Simulation summary

Formula, Symmetry, Case, Functional, Remark, Result, experiment
rocksalt indium arsenide, "Fm-3m, No. 225", "(1 1 0) face, 16.0 Å film", HSE06, -, workfunction 4.7 eV, "InAs (F-43m): work function = 4.9 eV (single crystal, (110) face, n-type)"
Hf6FeRh5, Cmmm, -, r2SCAN, -, formation energy -0.8 eV per atom, -
Y2ScMgC, "P4/mmm, No. 123", -, r2SCAN, -, average QTAIM charge of Y 1.38 e; average QTAIM charge of Sc 1.32 e; average QTAIM charge of Mg -1.59 e; average QTAIM charge of C -2.49 e, -
NaCdInCl6, "P-31c, No. 163", -, r2SCAN+rVV10, -, valence-band separation E_v1 − E_v2 0.00 eV, -
Ba4Sr3Ca2, "C2/m, No. 12", -, r2SCAN, -, maximum ρλ over the transport axes 84.9 ×10⁻¹⁶ Ω m²; transport spin polarisation 41 %, -
a-Si0.46La0.41Ta0.13O1.86, -, -, HSE06, a learned potential made the glass, computed E_gap (incl. tail states) 5.645 eV, -
Rb2CdGeCl6, Fm-3m, -, r2SCAN+rVV10, -, d_NN(Cd–Cl) 2.59 Å; d_NN(Ge–Cl) 2.60 Å; d_NN(Rb–Cl) 3.67 Å, -
BaCaTi2O6, "Amm2, No. 38", -1.5% biaxial strain in the (010) plane, rigid-ion Morse (force field), doubtful, volume per atom 12 Å3/atom, -